[MACE-MPA-0 (machine-learned potential)] hexagonal KYCr2O6 in P-6m2: cell volume = 121.0 Å³, number of atoms in the cell = 10
[DFT (r2SCAN)] tetragonal Cs2MoOBr5 in I4mm: volume of the conventional unit cell = 625.2 Å³, number of atoms in the cell = 18, volume per atom = 34.73 Å³
[PET-OMAD-S+D3(BJ) (machine-learned potential)] monoclinic Hf3PtSe8 in C2/m: conventional cell volume (Z = 2) = 524.5 Å³, volume per atom = 21.86 Å³
[SevenNet-0 (machine-learned potential)] GdNi4Ga2Al in R-3m: unit cell volume (hexagonal axes) = 351.1 Å³, number of atoms in the cell = 24